Calculated properties

## W₂BiEuO₉ (No. 62)
PBE0 results
Eu spin moment: 5.89 Bohr magnetons

## EuGa2Se4 (Fddd)
PBE+D3 results
Eu spin moment: 6.83 Bohr magnetons

## EuPd2Si2 (I4/mmm)
revPBE results
Eu spin moment: 6.66 Bohr magnetons